{"formula": "V₃Ni", "sg": "Pm-3n", "xc": "a learned potential, harmonic, at constant volume, without any electrons' part, on a structure that the potential relaxed and DFT didn't", "MLIP harmonic C_V(298 K) [J/(mol K)]": 91.2}
{"formula": "Rb₂CuVO₄", "sg": "P2₁/m", "xc": "PET-MAD, harmonic, at constant volume, on a structure that the potential relaxed and DFT didn't", "MLIP harmonic C_V(298 K) [J/(mol K)]": 160.8}
{"formula": "SrW5Si3", "sg": "Pmma", "xc": "PET-MAD, harmonic, at constant volume, on a structure that the potential relaxed and DFT didn't", "MLIP harmonic C_V(298 K) [J/(mol K)]": 207.9}
{"formula": "SnSeS", "sg": "P2₁/c", "xc": "a learned potential, harmonic, at constant volume, without any electrons' part, on a structure that the potential relaxed and DFT didn't", "MLIP harmonic C_V(298 K) [J/(mol K)]": 69.3}
{"formula": "RhZrTe₄", "sg": "Pmn2₁", "xc": "PET-MAD, harmonic, at constant volume, on a structure that the potential relaxed and DFT didn't", "MLIP harmonic C_V(298 K) [J/(mol K)]": 144.6}
{"formula": "Ru₃Te₅", "sg": "Cmc2₁", "xc": "PET-MAD, harmonic, at constant volume, on a structure that the potential relaxed and DFT didn't", "MLIP harmonic C_V(298 K) [J/(mol K)]": 190.4}
{"formula": "Sc₂Mo₃GeSi₃", "sg": "Pnma", "case": "element: Ge", "xc": "a learned potential, harmonic, at constant volume, on a structure that the potential relaxed and DFT didn't", "MLIP harmonic C_V(298 K) [J/(mol K)]": 195.3}
{"formula": "AgCo₂O₄", "sg": "P2/c", "xc": "PET-OMat, harmonic, at constant volume, on a structure that the potential relaxed and DFT didn't", "MLIP harmonic C_V(298 K) [J/(mol K)]": 128.8}
{"formula": "Y₄ZrSi", "sg": "Pbcm", "xc": "PET-OMat, harmonic, at constant volume, on a structure that the potential relaxed and DFT didn't", "MLIP harmonic C_V(298 K) [J/(mol K)]": 144.0}
{"formula": "Ti₄GeB₄N", "sg": "R3m", "case": "element: Ge", "xc": "a learned potential, harmonic, at constant volume, without any electrons' part, on a structure that the potential relaxed and DFT didn't", "MLIP harmonic C_V(298 K) [J/(mol K)]": 167}
{"formula": "Ca₂ZrO₃", "sg": "Pm", "xc": "PET-MAD, harmonic, at constant volume, on a structure that the potential relaxed and DFT didn't", "MLIP harmonic C_V(298 K) [J/(mol K)]": 125.4}
{"formula": "Sr₂MgAlN₃", "sg": "P2₁/c", "xc": "PET-MAD, harmonic, at constant volume, on a structure that the potential relaxed and DFT didn't", "MLIP harmonic C_V(298 K) [J/(mol K)]": 137.2}
{"formula": "Zn₂AuSbO₆", "sg": "P2/m", "xc": "PET-MAD, harmonic, at constant volume, on a structure that the potential relaxed and DFT didn't", "MLIP harmonic C_V(298 K) [J/(mol K)]": 191}
{"formula": "Ba₂HfReN₅", "sg": "I4/mmm", "xc": "PET-MAD, harmonic, at constant volume, on a structure that the potential relaxed and DFT didn't", "MLIP harmonic C_V(298 K) [J/(mol K)]": 178.2}
{"formula": "Ga(CO₃)F", "sg": "Pnma", "xc": "PET-MAD, harmonic, at constant volume, on a structure that the potential relaxed and DFT didn't", "MLIP harmonic C_V(298 K) [J/(mol K)]": 95.4}
{"formula": "SnTaO4", "sg": "C2/c", "xc": "PET-MAD, harmonic, at constant volume, on a structure that the potential relaxed and DFT didn't", "MLIP harmonic C_V(298 K) [J/(mol K)]": 116.4}
{"formula": "CuAuCrO₅", "sg": "Cmme", "xc": "PET-OMat, harmonic, at constant volume, on a structure that the potential relaxed and DFT didn't", "MLIP harmonic C_V(298 K) [J/(mol K)]": 151.2}
{"formula": "PbMg₁₅Ta₈N₂₄", "sg": "P1", "xc": "a learned potential, harmonic, at constant volume, without any electrons' part, on a structure that the potential relaxed and DFT didn't", "MLIP harmonic C_V(298 K) [J/(mol K)]": 869}
{"formula": "SrCuMn2O5", "sg": "Pnma", "xc": "PET-OMat, harmonic, at constant volume, on a structure that the potential relaxed and DFT didn't", "MLIP harmonic C_V(298 K) [J/(mol K)]": 182.7}
{"formula": "Sc3Ge2", "sg": "I4/mcm", "xc": "PET-OMat, harmonic, at constant volume, on a structure that the potential relaxed and DFT didn't", "MLIP harmonic C_V(298 K) [J/(mol K)]": 117.5}
{"formula": "BiIr₂O₇", "sg": "Imma", "xc": "PET-OMat, harmonic, at constant volume, on a structure that the potential relaxed and DFT didn't", "MLIP harmonic C_V(298 K) [J/(mol K)]": 193}
{"formula": "BaV₃NS₄", "sg": "Pmmn", "xc": "PET-OMat, harmonic, at constant volume, on a structure that the potential relaxed and DFT didn't", "MLIP harmonic C_V(298 K) [J/(mol K)]": 197.1}
{"formula": "Sr₄SiSe₂", "sg": "I-42d", "xc": "PET-MAD, harmonic, at constant volume, on a structure that the potential relaxed and DFT didn't", "MLIP harmonic C_V(298 K) [J/(mol K)]": 168.7}
{"formula": "Zn₃SnO₅", "sg": "Pmn2₁", "xc": "PET-MAD, harmonic, at constant volume, on a structure that the potential relaxed and DFT didn't", "MLIP harmonic C_V(298 K) [J/(mol K)]": 175.5}
{"formula": "ZnPd₂SiO₅", "sg": "P222₁", "xc": "PET-MAD, harmonic, at constant volume, on a structure that the potential relaxed and DFT didn't", "MLIP harmonic C_V(298 K) [J/(mol K)]": 160.2}
{"formula": "Sr₃RhO₅", "sg": "P4/mbm", "xc": "PET-OMat, harmonic, at constant volume, on a structure that the potential relaxed and DFT didn't", "MLIP harmonic C_V(298 K) [J/(mol K)]": 192.6}
{"formula": "ZrO", "sg": "C2/m", "xc": "a learned potential, harmonic, at constant volume, without any electrons' part, on a structure that the potential relaxed and DFT didn't", "MLIP harmonic C_V(298 K) [J/(mol K)]": 40.8}
{"formula": "HfO(C₂O₄)", "sg": "C2/c", "xc": "PET-MAD, harmonic, at constant volume, on a structure that the potential relaxed and DFT didn't", "MLIP harmonic C_V(298 K) [J/(mol K)]": 123.2}
{"formula": "Sc₂Ta₃Ir₅", "sg": "P2₁/m", "xc": "PET-MAD, harmonic, at constant volume, on a structure that the potential relaxed and DFT didn't", "MLIP harmonic C_V(298 K) [J/(mol K)]": 238}
{"formula": "Sc₂TiSnO₆", "sg": "P-3", "xc": "PET-MAD, harmonic, at constant volume, on a structure that the potential relaxed and DFT didn't", "MLIP harmonic C_V(298 K) [J/(mol K)]": 193}
{"formula": "PbYCuS₃", "sg": "Pnma", "case": "element: Pb", "xc": "a learned potential, harmonic, at constant volume, without any electrons' part, on a structure that the potential relaxed and DFT didn't", "MLIP harmonic C_V(298 K) [J/(mol K)]": 139.8}
{"formula": "Sc₂S₅", "sg": "Imm2", "xc": "PET-MAD, harmonic, at constant volume, on a structure that the potential relaxed and DFT didn't", "MLIP harmonic C_V(298 K) [J/(mol K)]": 156.8}